We ran r2SCAN + SOC on VWF6 (R-3) and found that its magnetocrystalline anisotropy constant is -38.1 MJ/m³, its anisotropy energy E_ani is -13 meV per magnetic atom and its magnetic polarization J (spin only) is 0.54 T.